Computed values

When CsAgTe (C2/m) (carriers: both) is calculated with HSE06, the minimum eigenvalue of the electron effective mass tensor at the HSE06 level is 0.17 m₀, the HSE06 electron effective mass along the heaviest direction is 0.43 m₀, the assured electron density-of-states effective mass (HSE06) is 0.24 m₀, the N$_v$*K* (electrons, HSE06) is 1, the assured Fermi surface complexity factor for electrons from HSE06 is 1 and the minimum same-k energy spacing from the lowest conduction band to the next near the conduction band minimum in HSE06 is 0.42 eV.
We ran HSE06 on Mg$_5$SeS$_4$ (I4/mmm) (carriers: electrons) and found that its minimum eigenvalue of the electron effective mass tensor at the HSE06 level is 0.34 m₀, its HSE06 electron effective mass along the heaviest direction is 0.35 m₀, its assured electron density-of-states effective mass (HSE06) is 0.35 m₀, its N$_v$*K* (electrons, HSE06) is 2.8, its assured Fermi surface complexity factor for electrons from HSE06 is 1.1 and its minimum same-k energy spacing from the lowest conduction band to the next near the conduction band minimum in HSE06 is 0.24 eV.